We ran DFT (r2SCAN) on Sc4Ag2GaAl (space group P4/mmm) and found that its magnetic moment is 0.00 μB/formula unit.

When Mn2Cd2SSe3 (space group R3m) is calculated with DFT-PBEsol (remark: not the ground state), the magnetic moment is 9.48 μB/formula unit.

When half-Heusler ZrCoBi is calculated with r2SCAN+rVV10, the magnetic moment is 0.00 μB/formula unit.

When LaTiO2N (space group Ima2) is calculated with DFT (r2SCAN), the magnetic moment is 0.00 μB/formula unit.